First-principles data

Crystal  Symmetry  Method  Result
In3Te2Se  I4/mmm  r2SCAN+rVV10  vibrational entropy at 50 K 60.0 J/(mol K); vibrational entropy at 100 K 139.2 J/(mol K); vibrational entropy at 200 K 235.8 J/(mol K); vibrational entropy at 298 K 294.0 J/(mol K); vibrational entropy at 600 K 397.8 J/(mol K); vibrational entropy at 1000 K 474.0 J/(mol K)
Sc3CuAu2  P4/mmm  DFT (r2SCAN)  energy above hull (E_hull) 10 meV per atom; cohesive energy (E_coh) 4.46 eV/atom; electronic density of states at the Fermi level N(EF) 0.60 per eV per atom; unenhanced Sommerfeld coefficient γ 8.46 mJ/(mol K²); mass per unit volume 8.82 g/cm3; spin-orbit-corrected formation energy per atom -0.684 eV/atom